Computed values

Compound; Symmetry; Theory; Remark; Result
Sr2IrBiO6; P-1; HSEsol; "not the ground state; doubtful"; total spin moment per formula unit 2.0 μB
Ca2Hf3ZrC4O2; Pmma; r2SCAN; -; net moment per formula unit 0.00 μB
(O2)Zn2F6; P2/c; r2SCAN+rVV10; -; total spin moment 0.00 μB/formula unit
MnPd5Au6; Cmmm; r2SCAN; -; magnetic moment 4.93 μB per formula unit
Fe3CrO6; P-1; r2SCAN+U; -; net magnetic moment 2.0 μB/formula unit
Mg8ZrSn7As16; I-4; HSEsol; -; total spin moment per formula unit 0.00 μB
CaBiO2I; P21/m; r2SCAN+rVV10; -; magnetic moment per formula unit 0.00 μB
MoCr5; Cmmm; r2SCAN; -; total magnetic moment 0.11 μB/formula unit
CuIn2F8; C2/m; r2SCAN; -; magnetic moment 0.00 μB per formula unit
LiIr2Al4; R-3m; r2SCAN; -; net moment 0.00 μB/formula unit
NaVTeO6; Ima2; r2SCAN; -; total magnetic moment 0.00 μB per formula unit
CoMnS2; Pmc21; r2SCAN; -; total magnetic moment 2.0 μB per formula unit